Calculated properties

Formula, Space group, Method, Result
BaVF4, Cmc21, r2SCAN, net moment 0.00 μB per formula unit
NiGa16TiSn6O40, P1, r2SCANh, total magnetic moment 0.00 μB/formula unit